Simulation summary

HSE06 gives CaPtO3 (P6322, hexagonal) a cell volume of 137.6 Å³, a number of atoms in the cell of 10 and a volume per atom of 13.76 Å³.
r2SCAN predicts that VO(AsO4) (P4/n) has a cell volume (Z = 2) of 167.3 Å³.
BLYP gives Heusler Ru2FeSn a cell volume (Z = 4) of 254.4 Å³.
PBE gives RbAu3S2 (C2/m) a cell volume of 719.4 Å³ and a number of formula units Z of 4.
PBEsol gives FeGa2Si (P63/mmc, hexagonal) a cell volume (Z = 2) of 107.4 Å³ and a volume per atom of 13.43 Å³.
r2SCAN gives LaAuIn (Pnma, orthorhombic) a cell volume (12 atoms) of 307.7 Å³ and a volume per atom of 25.64 Å³.
r2SCAN predicts that LuCu2ScS4 (Pm, monoclinic) has a cell volume of 149.8 Å³ and a number of atoms in the cell of 8.
r2SCAN predicts that YScMg2Pd4 (R-3m, rhombohedral) has a cell volume (hexagonal axes) of 430.3 Å³ and a number of formula units Z of 3.
r2SCAN+rVV10 predicts that ZrCoGe (Pnma, orthorhombic) has a cell volume (Z = 4) of 182.5 Å³.
SevenNet-l3i5 (machine-learned potential) gives Y2NiZn (P4/mmm, tetragonal) a cell volume of 84.77 Å³ and a number of formula units Z of 1.
r2SCAN+rVV10 gives La2SnCl2 (R-3m) a cell volume (hexagonal axes, Z = 3) of 487.5 Å³ and a volume per atom of 32.50 Å³.
HSE06 predicts that KSi2N3 (P21/c, monoclinic) has a cell volume of 142.0 Å³ and a number of formula units Z of 2.
HSE06+D3 gives ZnBrCl (Cmc21, orthorhombic) a cell volume of 323.9 Å³ and a number of atoms in the cell of 12.
r2SCAN+rVV10 gives C3H5ClN2Se (P21/c) a cell volume of 600.7 Å³, a number of atoms in the cell of 48 and a volume per atom of 12.51 Å³.
r2SCAN+U predicts that SrMn2O4 (Pbcm) has a cell volume (Z = 4) of 334.6 Å³.
PBEsol predicts that PdAu2Zn2 (R-3m, rhombohedral) has a cell volume (hexagonal axes) of 226.8 Å³ and a number of formula units Z of 3.
r2SCAN+U gives BaCaMnF7 (P21/c, monoclinic) a cell volume of 571.2 Å³, a number of atoms in the cell of 40 and a volume per atom of 14.28 Å³.
r2SCAN+rVV10 predicts that LuOI (P4/ncc, tetragonal) has a cell volume (60 atoms) of 1431 Å³ and a volume per atom of 23.85 Å³.
r2SCAN+rVV10 predicts that C13H9CoN5O5 (C2/c) has a cell volume (132 atoms) of 1237 Å³.
PBEsol gives Ca2ZnS3 (P-3m1, trigonal) a cell volume (6 atoms) of 119.8 Å³.
GFN1-xTB (tight binding) gives Ti2ZrMoS8 (C2/m, monoclinic) a cell volume of 476.6 Å³ and a number of atoms in the cell of 24.
PBEsol predicts that TaNb2Mo2Rh (I4mm, tetragonal) has a cell volume (24 atoms) of 386.8 Å³.
PBE predicts that Ag2SeP (R-3m, rhombohedral) has a cell volume (hexagonal axes, 12 atoms) of 234.4 Å³.
r2SCAN predicts that MoNiIr2 (I4/mmm, tetragonal) has a cell volume (8 atoms) of 109.1 Å³.
LDA gives InGaAs2 (I-42d) a cell volume of 394.1 Å³, a number of formula units Z of 4 and a volume per atom of 24.63 Å³.
r2SCAN+rVV10 gives C8H14N4O (P-1) a cell volume of 450.4 Å³ and a number of formula units Z of 2.
HSE12 gives Cu2InMnSe4 (I-42m, tetragonal) a cell volume (Z = 2) of 381.5 Å³ and a volume per atom of 23.85 Å³.
r2SCAN predicts that InTi3N3 (P4/mmm, tetragonal) has a cell volume of 914.0 Å³, a number of formula units Z of 11 and a volume per atom of 11.87 Å³.
MACE-MPA-0 (machine-learned potential) gives SiC (P3m1, trigonal) a cell volume (Z = 5) of 105.7 Å³.
r2SCAN predicts that Sr4MgZnSbAs3 (Cm) has a cell volume (20 atoms) of 588.2 Å³.
MACE-MPA-0 (machine-learned potential) gives Cu2InGaO4 (P2/m) a cell volume of 103.2 Å³ and a number of atoms in the cell of 8.
r2SCAN gives ScGaB2O6 (R-3) a cell volume (hexagonal axes, Z = 3) of 278.3 Å³.